Simulation summary

r2SCAN+U+rVV10 predicts that RbTi2Cl8 [P-1] has a Ti 3d partial density of states at the Fermi level per eV per Ti atom of 3.85 and a Cl 3p partial density of states at the Fermi level per eV per Cl atom of 0.29.
r2SCAN meta-GGA gives CaHgPb [No. 194] a Ca 3d partial density of states at the Fermi level per eV per Ca atom of 0.26, a Hg 5d partial density of states at the Fermi level per eV per Hg atom of 0.019, a Pb 6s partial density of states at the Fermi level per eV per Pb atom of 0.025 and a Pb 6p partial density of states at the Fermi level per eV per Pb atom of 0.41.
r2SCAN+rVV10 gives La₃CSb [No. 221] a La 5d partial density of states at the Fermi level per eV per La atom of 0.87, a La 4f partial density of states at the Fermi level per eV per La atom of 0.13, a C 2p partial density of states at the Fermi level per eV per C atom of 0.23, a Sb 5s partial density of states at the Fermi level per eV per Sb atom of 0.011 and a Sb 5p partial density of states at the Fermi level per eV per Sb atom of 0.096.
r2SCAN meta-GGA predicts that Cu3Au2Be2 [C2/m] has a Cu 3d partial density of states at the Fermi level per eV per Cu atom of 0.091 and an Au 5d partial density of states at the Fermi level per eV per Au atom of 0.077.
r2SCAN meta-GGA predicts that Ba2CuRhO6 [C2/m] has a Ba 5d partial density of states at the Fermi level per eV per Ba atom of 0.053, a Cu 3d partial density of states at the Fermi level per eV per Cu atom of 0.60, a Rh 4d partial density of states at the Fermi level per eV per Rh atom of 0.93 and an O 2p partial density of states at the Fermi level per eV per O atom of 0.26.
r2SCAN meta-GGA gives Ta₅RhIr₄ [No. 123] a Ta 5d partial density of states at the Fermi level per eV per Ta atom of 0.85, a Rh 4d partial density of states at the Fermi level per eV per Rh atom of 0.38 and an Ir 5d partial density of states at the Fermi level per eV per Ir atom of 0.35.
r2SCAN meta-GGA predicts that Zr6CoGe2 [P-62m] has a Zr 4d partial density of states at the Fermi level per eV per Zr atom of 1.22, a Co 3d partial density of states at the Fermi level per eV per Co atom of 0.99, a Ge 4s partial density of states at the Fermi level per eV per Ge atom of 0.014 and a Ge 4p partial density of states at the Fermi level per eV per Ge atom of 0.29.
r2SCAN meta-GGA gives Mg₅Rh₄Ag [No. 123] a Rh 4d partial density of states at the Fermi level per eV per Rh atom of 0.51 and an Ag 4d partial density of states at the Fermi level per eV per Ag atom of 0.022.
r2SCAN meta-GGA gives Ba3Pt2ScO9 [P-3m1] a Ba 5d partial density of states at the Fermi level per eV per Ba atom of 0.086, a Pt 5d partial density of states at the Fermi level per eV per Pt atom of 1.52, a Sc 3d partial density of states at the Fermi level per eV per Sc atom of 0.055 and an O 2p partial density of states at the Fermi level per eV per O atom of 0.54.
r2SCAN meta-GGA predicts that Sc₇C₂Cl₁₀ [No. 12] has a Sc 3d partial density of states at the Fermi level per eV per Sc atom of 0.56, a C 2p partial density of states at the Fermi level per eV per C atom of 0.026 and a Cl 3p partial density of states at the Fermi level per eV per Cl atom of 0.023.
r2SCAN meta-GGA predicts that V₂Rh₃Zn [No. 123] has a V 3d partial density of states at the Fermi level per eV per V atom of 1.08, a Rh 4d partial density of states at the Fermi level per eV per Rh atom of 0.36 and a Zn 3d partial density of states at the Fermi level per eV per Zn atom of 0.010.
r2SCAN meta-GGA gives EuRhSi₃ [No. 107] a Eu 5d partial density of states at the Fermi level per eV per Eu atom of 0.22, a Eu 4f partial density of states at the Fermi level per eV per Eu atom of 0.94, a Rh 4d partial density of states at the Fermi level per eV per Rh atom of 0.23 and a Si 3p partial density of states at the Fermi level per eV per Si atom of 0.18.
r2SCAN meta-GGA gives CrMnIrGe [No. 216] a Cr 3d partial density of states at the Fermi level per eV per Cr atom of 1.18, a Mn 3d partial density of states at the Fermi level per eV per Mn atom of 0.15, an Ir 5d partial density of states at the Fermi level per eV per Ir atom of 0.47, a Ge 4s partial density of states at the Fermi level per eV per Ge atom of 0.025 and a Ge 4p partial density of states at the Fermi level per eV per Ge atom of 0.14.
r2SCAN meta-GGA gives Ca₅Ni₂As [No. 140] a Ca 3d partial density of states at the Fermi level per eV per Ca atom of 0.23, a Ni 3d partial density of states at the Fermi level per eV per Ni atom of 0.27, an As 4s partial density of states at the Fermi level per eV per As atom of 0.007 and an As 4p partial density of states at the Fermi level per eV per As atom of 0.17.
r2SCAN meta-GGA gives SrNi₂Ir [No. 59] a Sr 4d partial density of states at the Fermi level per eV per Sr atom of 0.11, a Ni 3d partial density of states at the Fermi level per eV per Ni atom of 0.64 and an Ir 5d partial density of states at the Fermi level per eV per Ir atom of 0.82.
r2SCAN meta-GGA predicts that RhIrAsO6 [P-31c] has a Rh 4d partial density of states at the Fermi level per eV per Rh atom of 0.52, an Ir 5d partial density of states at the Fermi level per eV per Ir atom of 1.31, an As 4s partial density of states at the Fermi level per eV per As atom of 0.021, an As 4p partial density of states at the Fermi level per eV per As atom of 0.020 and an O 2p partial density of states at the Fermi level per eV per O atom of 0.20.
r2SCAN meta-GGA gives Zr3VZn8 [R3m] a Zr 4d partial density of states at the Fermi level per eV per Zr atom of 0.74, a V 3d partial density of states at the Fermi level per eV per V atom of 0.49 and a Zn 3d partial density of states at the Fermi level per eV per Zn atom of 0.010.
r2SCAN meta-GGA gives Ce₃AlCrS₇ [No. 173] a Ce 5d partial density of states at the Fermi level per eV per Ce atom of 0.034, a Ce 4f partial density of states at the Fermi level per eV per Ce atom of 0.11, an Al 3p partial density of states at the Fermi level per eV per Al atom of 0.003, a Cr 3d partial density of states at the Fermi level per eV per Cr atom of 0.48 and a S 3p partial density of states at the Fermi level per eV per S atom of 0.033.
r2SCAN meta-GGA gives CaPt4P2 [P42/mnm] a Ca 3d partial density of states at the Fermi level per eV per Ca atom of 0.18, a Pt 5d partial density of states at the Fermi level per eV per Pt atom of 0.34 and a P 3p partial density of states at the Fermi level per eV per P atom of 0.37.
r2SCAN meta-GGA gives Tl₂AgF₆ [No. 136] a Tl 6s partial density of states at the Fermi level per eV per Tl atom of 0.33, a Tl 6p partial density of states at the Fermi level per eV per Tl atom of 0.040, an Ag 4d partial density of states at the Fermi level per eV per Ag atom of 0.059 and a F 2p partial density of states at the Fermi level per eV per F atom of 0.068.
r2SCAN meta-GGA gives NaPt₅Ge₂ [No. 71] a Pt 5d partial density of states at the Fermi level per eV per Pt atom of 0.30, a Ge 4s partial density of states at the Fermi level per eV per Ge atom of 0.039 and a Ge 4p partial density of states at the Fermi level per eV per Ge atom of 0.30.
r2SCAN meta-GGA predicts that ScCo [Pm-3m] has a Sc 3d partial density of states at the Fermi level per eV per Sc atom of 0.23 and a Co 3d partial density of states at the Fermi level per eV per Co atom of 0.12.
r2SCAN meta-GGA predicts that RuIrCuSi [F-43m] has a Ru 4d partial density of states at the Fermi level per eV per Ru atom of 1.97, an Ir 5d partial density of states at the Fermi level per eV per Ir atom of 1.15, a Cu 3d partial density of states at the Fermi level per eV per Cu atom of 0.77 and a Si 3p partial density of states at the Fermi level per eV per Si atom of 0.12.
r2SCAN meta-GGA predicts that Ni₄Pt₃Zn [No. 51] has a Ni 3d partial density of states at the Fermi level per eV per Ni atom of 0.92, a Pt 5d partial density of states at the Fermi level per eV per Pt atom of 0.49 and a Zn 3d partial density of states at the Fermi level per eV per Zn atom of 0.010.